At the r2SCAN meta-GGA level, 2H-LiNbSe₂ shows a conventional cell volume of 145.8 Å³ and a number of formula units Z of 2. According to r2SCAN meta-GGA, PdAs2 in C2/c has a unit-cell volume of 239.0 Å³ and a number of formula units Z of 4. According to r2SCAN meta-GGA, tetragonal tantalum vanadium oxide (TaV₂O₆) in #136 has a volume of the conventional unit cell of 189.5 Å³, a number of formula units Z of 2 and a volume per atom of 10.53 Å³. At the rigid-ion Morse (force field) level, rhombohedral MgAl₂GeO₆ in #146 shows a unit cell volume (hexagonal axes) of 272.6 Å³ and a number of atoms in the cell of 30.